{"formula": "WB4", "sg": "P63/mmc", "xc": "r2SCAN meta-GGA", "abs. cross section per particle volume (small sphere in water, 400–700 nm) [μm²/μm³]": 12, "abs. cross section per particle volume (small sphere in water, 700–1350 nm) [μm²/μm³]": 3.4}
{"formula": "InAuLa₆", "sg": "I4/mmm, #139", "xc": "r2SCAN meta-GGA", "abs. cross section per particle volume (small sphere in water, 400–700 nm) [μm²/μm³]": 17, "abs. cross section per particle volume (small sphere in water, 700–1350 nm) [μm²/μm³]": 3.3}
{"formula": "CuFe₂Ge₂", "sg": "Pmma, #51", "xc": "r2SCAN meta-GGA", "abs. cross section per particle volume (small sphere in water, 400–700 nm) [μm²/μm³]": 11, "abs. cross section per particle volume (small sphere in water, 700–1350 nm) [μm²/μm³]": 4.2}
{"formula": "La4YAg", "sg": "P4/mmm", "xc": "r2SCAN meta-GGA", "abs. cross section per particle volume (small sphere in water, 400–700 nm) [μm²/μm³]": 19, "abs. cross section per particle volume (small sphere in water, 700–1350 nm) [μm²/μm³]": 4.4}
{"formula": "Ga₃NiBa₄", "sg": "Pmm2, #25", "xc": "r2SCAN meta-GGA", "abs. cross section per particle volume (small sphere in water, 400–700 nm) [μm²/μm³]": 20, "abs. cross section per particle volume (small sphere in water, 700–1350 nm) [μm²/μm³]": 7.2}
{"formula": "PtCoSr₂N", "sg": "P4/mmm, #123", "xc": "r2SCAN meta-GGA", "abs. cross section per particle volume (small sphere in water, 400–700 nm) [μm²/μm³]": 17, "abs. cross section per particle volume (small sphere in water, 700–1350 nm) [μm²/μm³]": 5.2}
{"formula": "Pd₉HfLa₂", "sg": "P4/mmm, #123", "xc": "r2SCAN meta-GGA", "abs. cross section per particle volume (small sphere in water, 400–700 nm) [μm²/μm³]": 8.5, "abs. cross section per particle volume (small sphere in water, 700–1350 nm) [μm²/μm³]": 3.4}
{"formula": "Cu2AgAu8", "sg": "Cmmm", "xc": "r2SCAN meta-GGA", "abs. cross section per particle volume (small sphere in water, 400–700 nm) [μm²/μm³]": 28, "abs. cross section per particle volume (small sphere in water, 700–1350 nm) [μm²/μm³]": 2.2}
{"formula": "Ga₄InBa₃", "sg": "C2/m, #12", "xc": "r2SCAN meta-GGA", "abs. cross section per particle volume (small sphere in water, 400–700 nm) [μm²/μm³]": 23, "abs. cross section per particle volume (small sphere in water, 700–1350 nm) [μm²/μm³]": 7.7}
{"formula": "Sn₄Zn₄Sr₃", "sg": "Immm, #71", "xc": "r2SCAN meta-GGA", "abs. cross section per particle volume (small sphere in water, 400–700 nm) [μm²/μm³]": 16, "abs. cross section per particle volume (small sphere in water, 700–1350 nm) [μm²/μm³]": 6.9}
{"formula": "GaCu₅Pt₆", "sg": "Immm, #71", "xc": "r2SCAN meta-GGA", "abs. cross section per particle volume (small sphere in water, 400–700 nm) [μm²/μm³]": 17, "abs. cross section per particle volume (small sphere in water, 700–1350 nm) [μm²/μm³]": 4.9}
{"formula": "MgTi3Rh4", "sg": "R-3m", "xc": "r2SCAN meta-GGA", "abs. cross section per particle volume (small sphere in water, 400–700 nm) [μm²/μm³]": 9.3, "abs. cross section per particle volume (small sphere in water, 700–1350 nm) [μm²/μm³]": 6.1}
{"formula": "NiTa₄As", "sg": "I422, #97", "xc": "r2SCAN meta-GGA", "abs. cross section per particle volume (small sphere in water, 400–700 nm) [μm²/μm³]": 12, "abs. cross section per particle volume (small sphere in water, 700–1350 nm) [μm²/μm³]": 4.5}
{"formula": "WFeRhPt", "sg": "I-4m2", "xc": "r2SCAN meta-GGA", "abs. cross section per particle volume (small sphere in water, 400–700 nm) [μm²/μm³]": 7.7, "abs. cross section per particle volume (small sphere in water, 700–1350 nm) [μm²/μm³]": 3.5}
{"formula": "In₂AgBa", "sg": "R3m, #160", "xc": "r2SCAN meta-GGA", "abs. cross section per particle volume (small sphere in water, 400–700 nm) [μm²/μm³]": 17, "abs. cross section per particle volume (small sphere in water, 700–1350 nm) [μm²/μm³]": 7.6}
{"formula": "Ta2NbRh", "sg": "P4/mmm", "xc": "r2SCAN meta-GGA", "abs. cross section per particle volume (small sphere in water, 400–700 nm) [μm²/μm³]": 13, "abs. cross section per particle volume (small sphere in water, 700–1350 nm) [μm²/μm³]": 3.1}
{"formula": "Au6Ge2Bi", "sg": "C2/m", "xc": "r2SCAN meta-GGA", "abs. cross section per particle volume (small sphere in water, 400–700 nm) [μm²/μm³]": 12, "abs. cross section per particle volume (small sphere in water, 700–1350 nm) [μm²/μm³]": 2.4}
{"formula": "InTi₄C₂Sb", "sg": "P6̄m2, #187", "xc": "r2SCAN meta-GGA", "abs. cross section per particle volume (small sphere in water, 400–700 nm) [μm²/μm³]": 16, "abs. cross section per particle volume (small sphere in water, 700–1350 nm) [μm²/μm³]": 5.1}
{"formula": "AlZr₄C₂S", "sg": "P6̄m2, #187", "xc": "r2SCAN meta-GGA", "abs. cross section per particle volume (small sphere in water, 400–700 nm) [μm²/μm³]": 16, "abs. cross section per particle volume (small sphere in water, 700–1350 nm) [μm²/μm³]": 5.9}
{"formula": "ZnSb", "sg": "Imm2, #44", "xc": "r2SCAN+rVV10", "abs. cross section per particle volume (small sphere in water, 400–700 nm) [μm²/μm³]": 13, "abs. cross section per particle volume (small sphere in water, 700–1350 nm) [μm²/μm³]": 3.6}
{"formula": "Al₉Pd₂Sc₃", "sg": "Immm, #71", "xc": "r2SCAN meta-GGA", "abs. cross section per particle volume (small sphere in water, 400–700 nm) [μm²/μm³]": 13, "abs. cross section per particle volume (small sphere in water, 700–1350 nm) [μm²/μm³]": 3.7}
{"formula": "AgCuBaSb₂", "sg": "P4/nmm, #129", "xc": "r2SCAN+rVV10", "abs. cross section per particle volume (small sphere in water, 400–700 nm) [μm²/μm³]": 13, "abs. cross section per particle volume (small sphere in water, 700–1350 nm) [μm²/μm³]": 11}
{"formula": "Ag₂CaGe", "sg": "Cmc2₁, #36", "xc": "r2SCAN meta-GGA", "abs. cross section per particle volume (small sphere in water, 400–700 nm) [μm²/μm³]": 15, "abs. cross section per particle volume (small sphere in water, 700–1350 nm) [μm²/μm³]": 3.9}
{"formula": "LaCu4Zn8", "sg": "I4/mmm", "xc": "r2SCAN meta-GGA", "abs. cross section per particle volume (small sphere in water, 400–700 nm) [μm²/μm³]": 16, "abs. cross section per particle volume (small sphere in water, 700–1350 nm) [μm²/μm³]": 4.1}